crystal	symmetry	method	volume of the unit cell (hexagonal axes) [Å³]	number of formula units Z
Zn5Te4S	R3m	r²SCAN	801.6	3